Calculated properties

crystal; symmetry; functional; result
RbLiZnTeS; C222_1, No. 20; MACE-MPA-0 (machine-learned potential); "unit cell volume (20 atoms) 549.7 Å³; volume per atom 27.49 Å³"
Ga3RuC4; Immm; r²SCAN; unit cell volume (16 atoms) 187.7 Å³